When As₃GeHf₄ (P3̄m1, trigonal) is calculated with r2SCAN, the convex hull distance ΔE_hull is 0.0 meV/atom, the energy of cohesion is 5.79 eV per atom, the total DOS at the Fermi energy is 0.32 per eV per atom, the bare Sommerfeld coefficient is 6.08 mJ/(mol K²), the calculated density is 10.57 g/cc and the SOC-corrected formation energy is -1.048 eV per atom.
We ran r2SCAN on Ga-doped Ag₃In (Ga on 2/5 In sites) and found that its relative volume of formation is -5.47 %, its enthalpy of formation from the elements is -0.0117 eV/atom and its energy relative to competing phases is 0.019 eV/atom.
We ran r2SCAN+U+rVV10 on TlMnCl3 (Pnma) and found that its phonon entropy at 50 K is 37.5 J/(mol K), its phonon entropy at 100 K is 87.5 J/(mol K), its phonon entropy at 200 K is 159.5 J/(mol K), its phonon entropy at 298 K is 206.0 J/(mol K), its phonon entropy at 600 K is 291.5 J/(mol K) and its phonon entropy at 1000 K is 355.0 J/(mol K).
We ran r2SCAN on ordered In₀.₂₅Al₀.₇₅N (Cm, monoclinic) and found that its C_v(50 K) is 2.6 J/(mol K), its C_v(100 K) is 9.0 J/(mol K), its C_v(200 K) is 22.6 J/(mol K), its C_v(298 K) is 32.4 J/(mol K), its C_v(600 K) is 44.2 J/(mol K) and its C_v(1000 K) is 47.6 J/(mol K).
When Hf2Co3IrIn2 (Pn-3m) (double counting: fixed, bands: r2scan, kelvin: 600) is calculated with r2SCAN+DMFT at 600 K with a fixed double counting, the spectral weight on magnetic ions normalised to the total at the poorer edge of the DMFT energy gap, assigned 0 if there is no gap or a broad band sets it is 0.00 % and the electronic heat capacity coefficient by DMFT is 48 mJ/(mol K²).
When ordered In₀.₅Al₀.₅P₀.₅Sb₀.₅ (P4̄m2, tetragonal) is calculated with PBEsol, the lowest q = 0 optical phonon frequency ν_opt (minus sign if imaginary) is 46.34 cm-1, the mean linear expansion coefficient α at 300 K is 4.420 10⁻⁶/K, the Grüneisen constant γ at 300 K is 0.563, the isobaric heat capacity at 300 K is 45.66 J/(mol K) and the 298.15 K entropy is 66.18 J/(mol K).
We ran r2SCAN+rVV10 on K2NaCu2Cl6 (C2/m) and found that its convex hull distance ΔE_hull is 56 meV/atom, its energy of cohesion is 3.26 eV per atom, its total DOS at the Fermi energy is 0.52 per eV per atom, its bare Sommerfeld coefficient is 13.5 mJ/(mol K²) and its calculated density is 2.58 g/cc.
We ran r2SCAN on GaRh₂Zr (Fm3̄m, cubic) and found that its convex hull distance ΔE_hull is 40 meV/atom, its energy of cohesion is 5.76 eV per atom, its total DOS at the Fermi energy is 0.79 per eV per atom, its bare Sommerfeld coefficient is 7.48 mJ/(mol K²) and its calculated density is 9.79 g/cc.
When PSr₄Ta (P3̄m1, trigonal) is calculated with PET-OMat, harmonic, at constant volume, on a structure that the potential relaxed and DFT didn't, the constant-volume heat capacity C_V at 298 K (MLIP, harmonic approximation) is 145.8 J/(mol K).
When CoOSc₂ (R3̄m, rhombohedral) (-3% strain along [0001], no Poisson relaxation) is calculated with PBEsol+DMFT, the linear specific heat coefficient γ is 7.636 mJ/(mol K²).
We ran PBEsol+DMFT on FeGeSn₂Sr (I4mm, tetragonal) and found that its linear specific heat coefficient γ is 17.055 mJ/(mol K²).
We ran r2SCAN on ZrSe (Pnma) and found that its C_v(50 K) is 11.8 J/(mol K), its C_v(100 K) is 31.4 J/(mol K), its C_v(200 K) is 44.0 J/(mol K), its C_v(298 K) is 47.2 J/(mol K), its C_v(600 K) is 49.2 J/(mol K) and its C_v(1000 K) is 49.6 J/(mol K).
We ran r2SCAN on Mg6Zn2Al (Immm) and found that its convex hull distance ΔE_hull is 33 meV/atom, its energy of cohesion is 1.90 eV per atom, its total DOS at the Fermi energy is 0.34 per eV per atom, its bare Sommerfeld coefficient is 7.11 mJ/(mol K²) and its calculated density is 2.79 g/cc.
When Bi₀.₅₅Te₀.₄₅Ox glass is calculated with r2SCAN+rVV10 (remark: a learned potential made the glass), the vibrational entropy S_vib at 300 K is 3.32 k_B per atom and the vibrational zero-point energy is 54.3 meV/atom.
We ran r2SCAN on Sb-doped NiSn (Sb on 5/10 Sn sites) and found that its relative volume of formation is -15.27 %, its enthalpy of formation from the elements is -0.2875 eV/atom and its energy relative to competing phases is -0.0236 eV/atom.
We ran r2SCAN on AlZn₃Zr₂ (P6₃/mmc, hexagonal) and found that its convex hull distance ΔE_hull is 2 meV/atom, its energy of cohesion is 3.67 eV per atom, its total DOS at the Fermi energy is 0.34 per eV per atom, its bare Sommerfeld coefficient is 4.80 mJ/(mol K²) and its calculated density is 6.69 g/cc.
We ran r2SCAN on BaMgNbO₆Sr (F4̄3m, cubic) and found that its convex hull distance ΔE_hull is 94 meV/atom, its energy of cohesion is 5.83 eV per atom, its total DOS at the Fermi energy is 0.38 per eV per atom, its bare Sommerfeld coefficient is 9.1 mJ/(mol K²) and its calculated density is 5.46 g/cc.
When CoRhVZn (P4mm, tetragonal) is calculated with r2SCAN, the convex hull distance ΔE_hull is 37 meV/atom, the energy of cohesion is 4.38 eV per atom, the total DOS at the Fermi energy is 0.58 per eV per atom, the bare Sommerfeld coefficient is 5.44 mJ/(mol K²) and the calculated density is 9.09 g/cc.
When BaSrYCu4O8 (Amm2) is calculated with r2SCAN, the convex hull distance ΔE_hull is 12 meV/atom, the energy of cohesion is 4.98 eV per atom, the total DOS at the Fermi energy is 0.16 per eV per atom, the bare Sommerfeld coefficient is 5.5 mJ/(mol K²) and the calculated density is 5.90 g/cc.
We ran PBEsol+DMFT on TiPd2In (Fm-3m) and found that its linear specific heat coefficient γ is 10.316 mJ/(mol K²).
We ran PBEsol+DMFT on the (100) surface of Rh4CoNi4 (I4/mmm) (7.6 Å film) and found that its linear specific heat coefficient γ is 99.09 mJ/(mol K²).
We ran r2SCAN on Ba₂Mg₄SbSn₃ (P4̄m2, tetragonal) and found that its convex hull distance ΔE_hull is 67 meV/atom, its energy of cohesion is 2.93 eV per atom, its total DOS at the Fermi energy is 0.18 per eV per atom, its bare Sommerfeld coefficient is 4.2 mJ/(mol K²), its calculated density is 4.79 g/cc and its SOC-corrected formation energy is -0.611 eV per atom.
We ran r2SCAN+rVV10 on Ba5OS4 (I4) and found that its phonon entropy at 50 K is 59 J/(mol K), its phonon entropy at 100 K is 157 J/(mol K), its phonon entropy at 200 K is 299 J/(mol K), its phonon entropy at 298 K is 392 J/(mol K), its phonon entropy at 600 K is 563 J/(mol K) and its phonon entropy at 1000 K is 689 J/(mol K).
When CuNiTe (110) (F4̄3m, cubic) (d_slab = 4.1 Å) is calculated with PBEsol+DMFT, the linear specific heat coefficient γ is 16.347 mJ/(mol K²).
We ran PBEsol+DMFT on NiSb₄Te₇ (P3̄m1, trigonal) (at 8 gigapascals) and found that its linear specific heat coefficient γ is 16.91 mJ/(mol K²).
When Ag₂CuSr₆ (C2/m, monoclinic) is calculated with r2SCAN, the convex hull distance ΔE_hull is 47 meV/atom, the energy of cohesion is 2.37 eV per atom, the total DOS at the Fermi energy is 0.68 per eV per atom, the bare Sommerfeld coefficient is 14.49 mJ/(mol K²) and the calculated density is 3.76 g/cc.
When O₄PdZn₂ (P4₁22, tetragonal) is calculated with r2SCAN, the phonon entropy at 50 K is 7.0 J/(mol K), the phonon entropy at 100 K is 30.1 J/(mol K), the phonon entropy at 200 K is 84.0 J/(mol K), the phonon entropy at 298 K is 131.6 J/(mol K), the phonon entropy at 600 K is 237.3 J/(mol K) and the phonon entropy at 1000 K is 322.0 J/(mol K).
When MoSSe₃Sn (P3m1, trigonal) (at 1.5 gigapascals) is calculated with PBEsol+DMFT, the linear specific heat coefficient γ is 6.066 mJ/(mol K²).
When Ir₃Ni (P4/mmm, tetragonal) is calculated with r2SCAN, the convex hull distance ΔE_hull is 33 meV/atom, the energy of cohesion is 6.48 eV per atom, the total DOS at the Fermi energy is 0.95 per eV per atom, the bare Sommerfeld coefficient is 8.96 mJ/(mol K²), the calculated density is 19.8 g/cc and the SOC-corrected formation energy is 0.015 eV per atom.
We ran r2SCAN+DMFT at 600 K with a fixed double counting on Cu₄Ni₂P₆Sr₃ (Immm, orthorhombic) and found that its spectral weight on magnetic ions normalised to the total at the poorer edge of the DMFT energy gap, assigned 0 if there is no gap or a broad band sets it is 0.00 % and its electronic heat capacity coefficient by DMFT is 14.0 mJ/(mol K²).
We ran r2SCAN, quasi-harmonic to first order, at constant pressure, with the electrons' part, if any on CInLu₃ (Pm3̄m, cubic) and found that its r2SCAN isobaric heat capacity at 300 K is 115.5 J/(mol K).
When LaPt₂Sc (Amm2, orthorhombic) is calculated with r2SCAN, the convex hull distance ΔE_hull is 101 meV/atom, the energy of cohesion is 6.03 eV per atom, the total DOS at the Fermi energy is 0.63 per eV per atom, the bare Sommerfeld coefficient is 5.96 mJ/(mol K²), the calculated density is 10.84 g/cc and the SOC-corrected formation energy is -1.163 eV per atom.